Computed values

formula	symmetry	system	method	lattice thermal conductivity within one 100 nm grain (a) [W/(m K)]	lattice thermal conductivity within one 100 nm grain (b) [W/(m K)]	lattice thermal conductivity within one 100 nm grain (c) [W/(m K)]
Ba2Mn2As2O	C2/m	at 600 K	r2SCAN	1.6	1.4	1.1
CsSmS2	R-3m	at 300 K	r2SCAN+rVV10	3.0	3.0	1.7
SrAl12O19	P63mc	at 600 K	r2SCAN	4.2	4.2	2.7
TeSe5	C2	at 300 K	r2SCAN+rVV10	0.67	0.81	2.2
Zn2PtO4	Imma	at 300 K	r2SCAN	7.1	13	6.2
Ba3Ru2O9	R-3c	at 300 K	r2SCAN	1.4	1.4	1.5
Ba2MnHfSe5	Cmc21	at 300 K	r2SCAN+rVV10	1.6	0.53	0.66
BiSb3Te6	Cm	at 300 K	r2SCAN+rVV10	0.37	1.3	1.2